First-principles data

| compound | symmetry | functional | result |
|---|---|---|---|
| AlPN2 | P3m1, No. 156 | PBE+D3(BJ) | volume of the conventional unit cell 153.5 Å³; number of formula units Z 3 |
| RbNiRhF6 | Imma, No. 74 | PBE+U | cell volume (Z = 4) 564.8 Å³ |
| Na3NbS2Se2 | Fmm2 | HSE06 | volume of the unit cell 796.3 Å³; number of atoms in the cell 32 |
| Y3FeCo8 | R-3m | r2SCAN | unit cell volume (hexagonal axes, Z = 3) 531.0 Å³ |
| MgAgZn2 | I4/mmm, No. 139 | LDA | unit cell volume (8 atoms) 119.8 Å³ |
| MoWCo4 | P-6m2, No. 187 | PET-OMat-S (machine-learned potential) | unit cell volume (12 atoms) 144.2 Å³; volume per atom 12.01 Å³ |
| GaAl7N8 | Cm | PBEsol | unit cell volume 338.4 Å³; number of formula units Z 2 |
| MnV5O6 | C2/m, No. 12 | PBE+U | cell volume V (24 atoms) 255.6 Å³ |
| YPtIn2 | Cmcm, No. 63 | r2SCAN | cell volume V (Z = 4) 351.8 Å³; volume per atom 21.99 Å³ |
| YPd2Ga | P63/mmc, No. 194 | r2SCAN | volume of the unit cell (Z = 2) 148.9 Å³; volume per atom 18.61 Å³ |
| Ag2Hg2SiS5 | C2, No. 5 | r2SCAN | cell volume 464.0 Å³; number of formula units Z 2 |
| Pd2CuBi | P-6m2 | PW91 | cell volume V (Z = 1) 80.35 Å³ |
| BaY3Si4 | Pmmn | r2SCAN | cell volume 413.9 Å³; number of formula units Z 2; volume per atom 25.87 Å³ |
| TiNiAg | I4mm, No. 107 | MACE-MPA-0 (machine-learned potential) | volume of the conventional unit cell (Z = 2) 90.16 Å³ |
| Ba4Mg3Li | P4/mmm, No. 123 | PET-OMAD-S (machine-learned potential) | volume of the unit cell 316.5 Å³; number of atoms in the cell 8; volume per atom 39.56 Å³ |
| SrZr3N4 | C2/m, No. 12 | r2SCAN | unit-cell volume 211.2 Å³; number of formula units Z 2 |